Calculated properties

When hole transport in As2Ba5O2 (space group Ima2) is calculated with HSE06 with spin–orbit coupling, the highest power factor normalised by the relaxation time at 300 K is 11 ×10¹⁰ W/(m K² s), the highest power factor normalised by the relaxation time at 600 K is 16 ×10¹⁰ W/(m K² s) and the highest power factor normalised by the relaxation time at 900 K is 19 ×10¹⁰ W/(m K² s). We ran HSE06 with spin–orbit coupling on hole transport in AgCd2GaS4 (space group I-42m) and found that its max. power factor/τ (Seebeck magnitude ≥ 100 μV/K, T = 300 K) is 16 ×10¹⁰ W/(m K² s). We ran HSE06 with spin–orbit coupling on mobile electrons in GaLaOSe2 (space group Pca2_1) and found that its highest power factor normalised by the relaxation time at 300 K is 3.8 ×10¹⁰ W/(m K² s), its highest power factor normalised by the relaxation time at 600 K is 7.7 ×10¹⁰ W/(m K² s) and its highest power factor normalised by the relaxation time at 900 K is 13 ×10¹⁰ W/(m K² s). When hole transport in La3O6Sc (space group R-3) is calculated with HSE06 with spin–orbit coupling (remark: The holes are so heavy that they may hop rather than move in bands, which the calculation assumes), the highest power factor normalised by the relaxation time at 300 K is 8.6 ×10¹⁰ W/(m K² s), the highest power factor normalised by the relaxation time at 600 K is 9.6 ×10¹⁰ W/(m K² s) and the highest power factor normalised by the relaxation time at 900 K is 9.6 ×10¹⁰ W/(m K² s). We ran HSE06 with spin–orbit coupling on electrons in Cd2OSe (space group I-42d) and found that its highest power factor normalised by the relaxation time at 300 K is 1.3 ×10¹⁰ W/(m K² s), its highest power factor normalised by the relaxation time at 600 K is 3.6 ×10¹⁰ W/(m K² s) and its highest power factor normalised by the relaxation time at 900 K is 6.5 ×10¹⁰ W/(m K² s). When mobile electrons in BrCuTe2 (space group P2_1/c) is calculated with r2SCAN with spin–orbit coupling (remark: The undoped crystal's own electrons and holes change the coefficient by 10 μV/K or more up to 10¹⁸ per cm³ at 600 K and up to 10¹⁹ at 900 K, and the second set's often at heavier doping and lower temperature too. Those values hang on the gap, and on giving electrons and holes the same relaxation time. r2SCAN usually makes a gap too narrow. HSE06 gives these bands a gap of 1.25 eV), the highest power factor normalised by the relaxation time at 300 K is 7.7 ×10¹⁰ W/(m K² s), the highest power factor normalised by the relaxation time at 600 K is 17 ×10¹⁰ W/(m K² s) and the highest power factor normalised by the relaxation time at 900 K is 24 ×10¹⁰ W/(m K² s). When electrons in Sr4Hf3ZrO12 (space group P-1) is calculated with HSE06 with spin–orbit coupling, the highest power factor normalised by the relaxation time at 300 K is 9.8 ×10¹⁰ W/(m K² s), the highest power factor normalised by the relaxation time at 600 K is 33 ×10¹⁰ W/(m K² s) and the highest power factor normalised by the relaxation time at 900 K is 60 ×10¹⁰ W/(m K² s). When mobile electrons in paraelectric LN (space group R-3c) is calculated with HSE06 with spin–orbit coupling, the highest power factor normalised by the relaxation time at 300 K is 33 ×10¹⁰ W/(m K² s), the highest power factor normalised by the relaxation time at 600 K is 78 ×10¹⁰ W/(m K² s) and the highest power factor normalised by the relaxation time at 900 K is 120 ×10¹⁰ W/(m K² s).